Calculated properties

germanium/cadmium sulfide interface, (110) orientation, at the in-plane lattice constant of In0.3125Ga0.6875As; HSE06 with spin–orbit coupling; VBO (Ge − CdS): 1.96 eV; computed band gap of Ge: 0.218 eV; computed band gap of CdS: 2.10 eV [experiment: the interface of Ge with CdS: valence band offset 1.75 eV (Ge's edge is the higher)]
MgxZn1−xO (x = 0.375)/zinc oxide interface, (10−10) orientation, at the in-plane lattice constant of ZnO; HSE06 with spin–orbit coupling (remark: this method failed a lab check: barrier for holes); VBO (Mg0.375Zn0.625O − ZnO): -0.368 eV